1. Cs5CuPoO2 (P4/mmm): r²SCAN+rVV10 E_hull 0.0 meV per atom, atomization energy per atom 2.99 eV atom⁻¹, mass per unit volume 4.80 g/cm³, formation energy per atom including spin-orbit coupling -1.173 eV atom⁻¹
2. Ba2SrAl2P4 (C2/m): r²SCAN+rVV10 m_e* along b 0.17 m0, electron effective mass along c 0.65 m0, effective mass of electrons normal to the (100) plane 1.2 m0
3. FrNa2AsSe4 (I-42m): r²SCAN+D3(BJ) min. optical phonon freq. at Γ (imag. as negative) 26.09 cm^-1, one-third of the trace of the high-frequency dielectric tensor 4.199, static refractive index n(0) averaged over directions 2.049
4. BaAg2GaSe4 (I222): r²SCAN+rVV10 DOS at the Fermi level 0.39 per eV per atom